GeHfO3 (P21/m) was studied in PET-OMat-S (machine-learned potential) (remark: without LO-TO splitting), where its highest-frequency Γ mode without LO–TO splitting equals 656 cm^-1.
Within r2SCAN+rVV10, HgIn2Te2Se2 (P1) is found to have an effective electron mass at 14° to the [1−11] direction of 0.094 m₀, a me* at 6° from a of 0.11 m₀ and an effective electron mass at 22° to the [111] direction of 0.16 m₀.
TaNbW2C2 (Pm) was studied in DFT-r2SCAN, where its a-axis lattice constant equals 4.772 Å, its lattice parameter b equals 3.090 Å, its unit cell dimension c equals 5.345 Å, its density ρ equals 14.02 g/cc, its average nearest-neighbour interatomic distance equals 2.139 Å and its average nearest-neighbor distance around C (CN = 6) equals 2.152 Å.
K2ZnGe2O6 (C2221) was studied in DFT-HSE06, where its computed electronic band gap equals 4.80 eV.
Ti5AuSb3 (P63/mcm) was studied in DFT-r2SCAN, where its elastic modulus c11 equals 228 GPa, its elastic modulus c12 equals 92.3 GPa, its elastic modulus c13 equals 63.5 GPa, its elastic modulus c33 equals 253 GPa and its elastic modulus c44 equals 58.1 GPa.
Within r2SCAN+SOC, ScSi4B18C (C2/m) (remark: The undoped crystal's own electrons and holes change the coefficient by 10 μV/K or more up to 10¹⁸ per cm³ at 900 K, and the second set's often at heavier doping and lower temperature too. Those values hang on the gap, and on giving electrons and holes the same relaxation time. r2SCAN usually makes a gap too narrow) is found to have an intrinsic electrical conductivity divided by the relaxation time at 600 K of 0.00018 ×10¹⁸ per Ω m s and an intrinsic electrical conductivity divided by the relaxation time at 900 K of 0.012 ×10¹⁸ per Ω m s.
Within DFT-r2SCAN, the (011) face of LiLa2HO3 (Immm) (top layer half a layer of LiH, then O, from the bulk band edges) is found to have a surface ionization potential of 4.85 eV.
Within DFT-HSE06, the (100) face of RbO2F2 (C2/m) (6.7 Å thick) is found to have a vacuum work function of 6.73 eV.